Computed values

La2Ir4Ge3Si (space group P-4m2)
functional: r²SCAN
remark: metallic, and in good metals electrons carry most of the heat
bulk over shear modulus: 2.84
longitudinal sound speed: 4.56 km/s
transverse sound speed: 2.23 km/s
mean sound speed: 2.50 km/s
Debye temperature: 282 K
minimum lattice thermal conductivity: 0.72 W/(m K)

indium selenide In₅Se (space group C2/m)
functional: r²SCAN
remark: metallic, and in good metals electrons carry most of the heat
bulk over shear modulus: 2.48
longitudinal sound speed: 2.78 km/s
transverse sound speed: 1.42 km/s
mean sound speed: 1.59 km/s
Debye temperature: 157 K
minimum lattice thermal conductivity: 0.34 W/(m K)

bismuth palladium bromide Bi₁₄PdBr₁₆ (space group P1̄)
functional: r2SCAN+rVV10
bulk over shear modulus: 3.07
longitudinal sound speed: 2.00 km/s
transverse sound speed: 0.96 km/s
mean sound speed: 1.08 km/s
Debye temperature: 98 K
minimum lattice thermal conductivity: 0.21 W/(m K)

Sc₂Ru₆BC (space group Fm3̄m)
functional: r²SCAN
remark: metallic, and in good metals electrons carry most of the heat
bulk over shear modulus: 1.91
longitudinal sound speed: 6.75 km/s
transverse sound speed: 3.75 km/s
mean sound speed: 4.17 km/s
Debye temperature: 521 K
minimum lattice thermal conductivity: 1.4 W/(m K)